DFT results

Task: estimate the evGW0@PBEsol result for Ir₂BiAsS₂ (space group P2₁).
Answer: theoretical band gap 1.3 eV

Task: estimate the r2SCAN result for K₅Pr₄Si₄O₁₆F (space group I4̄) (remark: signs depend on the cell's orientation).
Answer: Pockels coefficient (r51) 0.17 pm/V, Pockels coefficient (r13) 0.08 pm/V, Pockels coefficient (r41) 0.03 pm/V and Pockels coefficient (r63) -0.03 pm/V